Simulation summary

## Zn4S3Se (space group No. 139)
PET-MAD-S 1.6 (machine-learned potential) results
E_f: -0.7 eV per atom

## Ga3AlP2As2 (space group No. 160)
DFT (LDA) results
E_f: -0.4 eV per atom

## Ge2Te3 (space group P-1)
DFT-r2SCAN results
E_f: 0.0 eV per atom

## PtMnCaGe2 (space group No. 119)
DFT-r2SCAN results
E_f: -0.7 eV per atom

## Cr22Cd7S40 (space group No. 5)
DFT-r2SCAN results
E_f: -1.0 eV per atom

## Ga3IrY2 (space group No. 194)
DFT-r2SCAN results
E_f: -0.8 eV per atom

## InCuCe (space group No. 189)
DFT-r2SCAN results
E_f: -0.4 eV per atom

## Al4Co3 (space group No. 139)
SevenNet-l3i5 (machine-learned potential) results
E_f: -0.5 eV per atom

## BeZnMg2Te4 (space group No. 8)
r2SCAN+rVV10 results
E_f: -0.7 eV per atom

## SiN2 (space group No. 205)
DFT-r2SCAN results
E_f: -0.6 eV per atom

## Cd11PtC12N24 (space group No. 12)
B3LYP results
E_f: 0.1 eV per atom

## CuAu3S2 (space group No. 141)
DFT-HSE06 results
remark: doubtful: it includes the strain energy of another functional's geometry
E_f: -0.1 eV per atom